Calculations on orthorhombic TiPbSe3 in Amm2 (using the PbHfSe3 cell parameters) with TASK yield a theoretical minimum vertical band gap of 0.969 eV. Calculations on trigonal TaBaSbO6 in P312 with DD-RSH-CAM yield a theoretical minimum vertical band gap of 5.987 eV and a median of the energy distribution of optical transitions of 12.48 eV. Calculations on rhombohedral TaSc2LiO6 in R3 ((0001) in-plane biaxial strain of +1.5%) with QSGW yield a theoretical minimum vertical band gap of 7.584 eV. With DD-r²SCANH, we obtain for CH4N2Se in Pmc21 (at 1 GPa) a theoretical minimum vertical band gap of 5.260 eV.